Computed values

r2SCAN predicts that Na4Au2BiP (Amm2) has a theoretical least direct gap with spin-orbit coupling of 0.34 eV. r2SCAN predicts that Tl(NO3)2 (P1) has a theoretical least direct gap with spin-orbit coupling of 2.72 eV.